formula & symmetry & system & method & remark & result & observed \\
\hline
BaPtIn intermetallic & P213 & - & r²SCAN & - & E_hull 0.0 meV per atom; cohesive energy per atom 4.20 eV/atom; total DOS at the Fermi energy 0.52 per eV per atom; Sommerfeld constant without mass enhancement 3.66 mJ/(mol K²); calculated density 7.92 g/cc; formation energy per atom including spin-orbit coupling -0.797 eV/atom & - \\
Cu4GaP10 & R3m & - & r²SCAN & - & E_hull 64 meV per atom; cohesive energy per atom 3.63 eV/atom; total DOS at the Fermi energy 0.29 per eV per atom; Sommerfeld constant without mass enhancement 10.3 mJ/(mol K²); calculated density 4.16 g/cc & - \\
La2ThS5 (lanthanum thorium sulfide) & Pnma & - & r²SCAN & - & S_vib at 50 K 28.0 J/(mol K); S_vib at 100 K 88.8 J/(mol K); S_vib at 200 K 192.0 J/(mol K); S_vib at 298 K 264.0 J/(mol K); S_vib at 600 K 398.4 J/(mol K); S_vib at 1000 K 499.2 J/(mol K) & - \\
Ca8PdIn2 intermetallic & C2/m & - & r²SCAN & - & E_hull 46 meV per atom; cohesive energy per atom 2.71 eV/atom; total DOS at the Fermi energy 0.76 per eV per atom; Sommerfeld constant without mass enhancement 19.8 mJ/(mol K²); calculated density 3.10 g/cc & - \\
L10 CoPt & - & - & PBEsol+DMFT & - & electronic heat capacity coefficient 34.94 mJ/(mol K²) & - \\
ScRuNiIn & F-43m & - & PBEsol+DMFT & - & electronic heat capacity coefficient 3.972 mJ/(mol K²) & - \\
FePt2Cu2 intermetallic & C2/m & - & r²SCAN & - & E_hull 70 meV per atom; cohesive energy per atom 4.96 eV/atom; total DOS at the Fermi energy 0.40 per eV per atom; Sommerfeld constant without mass enhancement 4.75 mJ/(mol K²); calculated density 14.28 g/cc; formation energy per atom including spin-orbit coupling -0.181 eV/atom & - \\
V3S5Se & P3m1 & - & PBEsol+DMFT & - & electronic heat capacity coefficient 36.531 mJ/(mol K²) & - \\
Ba3Au4Ge2 (barium gold germanide) & C2/m & - & r²SCAN & - & E_hull 41 meV per atom; cohesive energy per atom 3.80 eV/atom; total DOS at the Fermi energy 0.54 per eV per atom; Sommerfeld constant without mass enhancement 11.52 mJ/(mol K²); calculated density 8.74 g/cc; formation energy per atom including spin-orbit coupling -0.741 eV/atom & - \\
Mn3Zn10 intermetallic & Fmm2 & - & r²SCAN & - & E_hull 44 meV per atom; cohesive energy per atom 1.93 eV/atom; total DOS at the Fermi energy 0.30 per eV per atom; Sommerfeld constant without mass enhancement 9.2 mJ/(mol K²); calculated density 7.34 g/cc & - \\
ScNiRhSi2 (scandium nickel rhodium silicide) & I-4m2 & - & r²SCAN & - & E_hull 29 meV per atom; cohesive energy per atom 5.61 eV/atom; total DOS at the Fermi energy 0.56 per eV per atom; Sommerfeld constant without mass enhancement 6.60 mJ/(mol K²); calculated density 6.00 g/cc & - \\
LaAuTl2 intermetallic & I4/mmm & - & r²SCAN, harmonic, at constant volume & - & harmonic heat capacity CV at 298 K (r2SCAN) 98.8 J/(mol K) & - \\
a-Y0.39Hf0.38La0.23O0.759N0.621 & - & - & r²SCAN+rVV10 & a learned potential made the glass & vibrational entropy at 300 K 2.79 k_B per atom; zero-point energy 59.1 meV per atom & - \\
GeF2 & P212121 & - & r²SCAN+rVV10 & - & S_vib at 50 K 13.2 J/(mol K); S_vib at 100 K 34.8 J/(mol K); S_vib at 200 K 70.2 J/(mol K); S_vib at 298 K 95.4 J/(mol K); S_vib at 600 K 144.3 J/(mol K); S_vib at 1000 K 181.8 J/(mol K) & standard entropy 84.098 J/(mol K) (298 K) \\
BaCoNiP2 (barium cobalt nickel phosphide) & I-4m2 & - & PBEsol+DMFT & - & electronic heat capacity coefficient 12.645 mJ/(mol K²) & - \\
TiW2NbO8 (titanium tungsten niobium oxide) & Cmm2 & - & PBEsol+DMFT & - & electronic heat capacity coefficient 14.47 mJ/(mol K²) & - \\
NaPd3Cd4Tl intermetallic & P6/mmm & element: Na & a learned potential, harmonic, at constant volume, without any electrons' part, on a structure that the potential relaxed and DFT didn't & - & constant-volume heat capacity CV at 298 K (MLIP, harmonic approximation) 218.7 J/(mol K) & - \\
TiAgAl2 intermetallic & P-6m2 & - & r²SCAN & - & min. optical phonon freq. at Γ (imag. as negative) 93.65 1/cm; average linear thermal expansion coefficient at 300 K 12.36 10⁻⁶/K; α⊥c(300 K) 14.07 10⁻⁶/K; linear thermal expansivity along c at 300 K 8.935 10⁻⁶/K; heat-capacity-weighted average of the mode Grüneisen parameters at 300 K 1.799; Cp at 300 K 94.68 J/(mol K) & - \\
α-BeCl2 & Ibam & - & r²SCAN+rVV10, harmonic, at constant volume & - & harmonic heat capacity CV at 298 K (r2SCAN) 60.9 J/(mol K) & BeCl2 (phase not stated): heat capacity 64.85 J/(mol K) (298 K) \\
YCoP & P63/mmc & - & r²SCAN & - & E_hull 169 meV per atom; cohesive energy per atom 5.16 eV/atom; total DOS at the Fermi energy 0.49 per eV per atom; Sommerfeld constant without mass enhancement 3.48 mJ/(mol K²); calculated density 5.88 g/cc & - \\
cubic spinel CoFe2O4 & - & - & r²SCAN+U & - & S_vib at 50 K 4.9 J/(mol K); S_vib at 100 K 24.5 J/(mol K); S_vib at 200 K 76.3 J/(mol K); S_vib at 298 K 125.3 J/(mol K); S_vib at 600 K 231.0 J/(mol K); S_vib at 1000 K 316.4 J/(mol K) & standard entropy 142.7 J/(mol K) (cubic, 298 K) \\
Hf3Fe2Pd intermetallic & P4/mmm & - & r²SCAN & - & E_hull 64 meV per atom; cohesive energy per atom 5.74 eV/atom; total DOS at the Fermi energy 0.50 per eV per atom; Sommerfeld constant without mass enhancement 7.02 mJ/(mol K²); calculated density 12.6 g/cc; formation energy per atom including spin-orbit coupling -0.330 eV/atom & - \\
Mg6Rh2Ag & P-3m1 & - & r²SCAN & - & E_hull 46 meV per atom; cohesive energy per atom 2.96 eV/atom; total DOS at the Fermi energy 0.48 per eV per atom; Sommerfeld constant without mass enhancement 10.17 mJ/(mol K²); calculated density 4.93 g/cc & - \\
Co(BF4)2 & C2/c & - & r²SCAN+U+rVV10 & - & heat capacity at constant volume (50 K) 45 J/(mol K); heat capacity at constant volume (100 K) 90 J/(mol K); heat capacity at constant volume (200 K) 150 J/(mol K); heat capacity at constant volume (298 K) 187 J/(mol K); heat capacity at constant volume (600 K) 240 J/(mol K); heat capacity at constant volume (1000 K) 261 J/(mol K) & - \\